Computed values

- hexagonal Fe9P (space group P6_3/mmc, no. 194): DFT (r2SCAN) compression modulus 163 GPa
- rhombohedral ordered Ga0.4Al0.6As (space group R3m, no. 160): DFT (PBEsol) compression modulus 71 GPa
- orthorhombic Sc2TeSe2 (space group Immm, no. 71): DFT (r2SCAN) compression modulus 47 GPa
- MoRu6Al5 (space group Immm): DFT (PBEsol) compression modulus 236 GPa